Calculated properties

Formula  Symmetry  Theory  Remark  Result
I41/amd Mo2N(001) on F-43m InP(100)  -  r2SCAN+rVV10  -  shortest nearest-neighbor distance across the interface 2.51 Å; potential step due to the interface dipole -1.96 eV
RbLuF₄  P2₁/m  r2SCAN, harmonic  -  lowest Γ-point optical phonon frequency (r2SCAN, negative if imaginary) 17 cm-1; r2SCAN maximum zone-center phonon frequency without the nonanalytic correction 460 cm-1; DFT (r2SCAN) frequency of the lowest-lying period-doubling lattice mode (imaginary taken as negative) -32 cm-1; frequency of the leading phonon instability in r²SCAN (negative, 0 if no mode is unstable) -32 cm-1; r²SCAN maximum phonon frequency ω_max 526 cm-1
Ba₄ZnIr₃O₁₂  R-3m  DFT (r2SCAN)  -  mean Bader effective charge Q_B of Ba 1.63 e; mean Bader effective charge Q_B of Zn 1.45 e; mean Bader effective charge Q_B of Ir 1.79 e; mean Bader effective charge Q_B of O -1.11 e
YCrGeO₅  Pbam  r2SCAN+U shifted to the HSE06 gap  -  direct absorption edge (α = 1 μm⁻¹) 5.03 eV; computed absorption onset energy minus bandgap 0.26 eV; direct absorption edge (α = 10 μm⁻¹) 5.40 eV; direct absorption coefficient at 589 nm 0.00 per μm; ideal solar cell efficiency for a 0.5 μm thick absorber with direct absorption only 0.0 %
PrPd₃O₄  Pm-3n  hybrid DFT (HSE06)  4f levels left out  computed E_g 0.00 eV
HfCu  P4/nmm  PET-OMAD-S (machine-learned potential)  -  incompressibility 124 GPa
YUCl6  R-3  r2SCAN+U  -  mean atomic volume 30.2 Å³/atom
B2 ErCd  -  DFT (r2SCAN)  -  absorption cross section per unit volume of a small sphere in water from 400 to 700 nm 19 μm²/μm³; absorption cross section per unit volume of a small sphere in water from 700 to 1350 nm 6.3 μm²/μm³